DFT results

compound  symmetry  functional  absorption of a small sphere in water (400 to 700 nm) [μm²/μm³]  absorption of a small sphere in water (700 to 1350 nm) [μm²/μm³]
monoclinic La$_{2}$Rh$_{2}$Si  C2/c, No. 15  r2SCAN meta-GGA  13  4.6
Cu2 Er1 Ge2  I4/mmm  r2SCAN meta-GGA  16  5.4
Eu3Rh8B6  Fmmm  r2SCAN meta-GGA  16  5.4
Sc2Mg3Ag2Au  P-4m2  r2SCAN meta-GGA  26  6.6
rhombohedral GaIr$_{2}$Li$_{6}$  R$\bar{3}$m, No. 166  r2SCAN meta-GGA  16  3.9
rhombohedral MgRh$_{4}$Zr$_{3}$  R$\bar{3}$m, No. 166  r2SCAN meta-GGA  13  8.2
orthorhombic NbSc$_{5}$  Cmmm, No. 65  r2SCAN meta-GGA  20  5.3
rhombohedral AlGa$_{2}$LaPd$_{4}$  R$\bar{3}$m, No. 166  r2SCAN meta-GGA  31  3.6
CaTeSe2  P4/mmm  r2SCAN+rVV10  76  0.61
tetragonal Pd$_{12}$ScSn$_{3}$  P4/mmm, No. 123  r2SCAN meta-GGA  13  3.1
orthorhombic PtS$_{5}$Ta$_{2}$  Cmcm, No. 63  r2SCAN+rVV10  8.2  3.3
rhombohedral Ca$_{4}$HfN$_{8}$Nb$_{3}$  R$\bar{3}$m, No. 166  r2SCAN meta-GGA  9.1  22
NaTiSe2  R-3m  r2SCAN meta-GGA  6.1  8.5
RhIrCuGe  F-43m  r2SCAN meta-GGA  17  5.6
orthorhombic CuY$_{3}$  Immm, No. 71  r2SCAN meta-GGA  21  8.4
rhombohedral Co$_{2}$CuGaSc$_{4}$  R$\bar{3}$m, No. 166  r2SCAN meta-GGA  17  8.6
orthorhombic HfSb$_{5}$Sc$_{4}$  Immm, No. 71  r2SCAN+rVV10  12  5.8
Ba3Pt4Ga2  C2/m  r2SCAN meta-GGA  18  6.7
rhombohedral Al$_{8}$Hf$_{3}$Y  R3m, No. 160  r2SCAN meta-GGA  11  3.2
hexagonal Al$_{4}$Nb$_{5}$  P6$_{3}$/mcm, No. 193  r2SCAN meta-GGA  14  4.5
tetragonal InNi$_{12}$Sb$_{3}$  P4/mmm, No. 123  r2SCAN meta-GGA  21  3.1
Fe3Sn2Ge  P6/mmm  r2SCAN meta-GGA  20  5.7
hexagonal TeY  P$\bar{6}$m2, No. 187  r2SCAN+rVV10  12  3.3
orthorhombic AlB$_{4}$Cr$_{3}$  Pmmm, No. 47  r2SCAN meta-GGA  13  4.6
tetragonal CoFePdPt  I$\bar{4}$m2, No. 119  r2SCAN meta-GGA  12  4.1
tetragonal Pd$_{14}$TaZr  P4/mmm, No. 123  r2SCAN meta-GGA  11  4.6
orthorhombic Sc$_{5}$Si$_{2}$Sn$_{2}$  Cmce, No. 64  r2SCAN meta-GGA  16  6.6
monoclinic AgCuSb$_{2}$Se$_{4}$  C2, No. 5  r2SCAN+rVV10  9.4  1.7
orthorhombic BPt$_{6}$  Fddd, No. 70  r2SCAN meta-GGA  19  3.2
TiWCr2  Fm-3m  r2SCAN meta-GGA  7.1  5.7
monoclinic NdPdScTe$_{3}$  P2$_{1}$/m, No. 11  r2SCAN+rVV10  11  2.2
tetragonal CGaMnY$_{2}$  P4/mmm, No. 123  r2SCAN meta-GGA  16  5.7